{"compound": "RuSc2C2", "space_group": "P4/mbm", "method": "r2SCAN meta-GGA", "ε2^inter(3 eV)": 20, "ε2^inter(5 eV)": 9.5}
{"compound": "L12 AlNi3", "method": "AM05", "lowest zone-centre optic mode frequency (negative when imaginary) [cm^-1]": 216.1}
{"compound": "Fe2La3Ge2N3", "space_group": "I4/mmm", "method": "r2SCAN meta-GGA", "d(log moment)/d(log volume)": 1.21, "bulk modulus [GPa]": 126}
{"compound": "P42/ncm AuBr(001) on I4/mmm Rb2HgO2(110), fit 3", "method": "r²SCAN+rVV10 with HSE06 band edges", "valence-band edge of AuBr above that of Rb2HgO2 [eV]": -0.493, "conduction-band edge of AuBr above that of Rb2HgO2 [eV]": -1.38}
{"compound": "ZrIn2Br6", "space_group": "P4/mnc", "method": "r²SCAN and r²SCAN+rVV10", "remark": "has imaginary modes", "electronic dielectric constant": 4.87, "refractive index n": 2.21, "birefringence δ": 0.026, "reflectivity below the band gap": 0.142, "electronic dipole polarizability [Å³ per formula unit]": 38.0, "maximum polar LO phonon wavenumber [cm^-1]": 255}
{"compound": "ZrCa2O4", "space_group": "Pbam", "system": "point defect Nb_Zr", "method": "DD-RSH-CAM", "trap level Et − Ev (+1/0) [eV]": 4.54, "trap depth Ec − Et (+1/0) [eV]": 2.40, "trap level Et − Ev (0/-1) [eV]": 6.23, "trap depth Ec − Et (0/-1) [eV]": 0.72}
{"compound": "Al2MgTe2Se2", "space_group": "P1", "method": "r²SCAN+rVV10", "K/G": 1.89, "speed of sound (longitudinal) [km s⁻¹]": 3.84, "S-wave velocity VS [km s⁻¹]": 2.14, "Debye sound velocity vD [km s⁻¹]": 2.38, "Debye temperature (ΘD) [K]": 232, "κph,min [W/m-K]": 0.48}
{"compound": "Al4N2AsSb", "space_group": "P3m1", "system": "at 5 GPa", "method": "GGA-PBEsol", "density of states N(E) averaged over approximately EF ± 0.2 eV [states/eV per atom]": 0.267}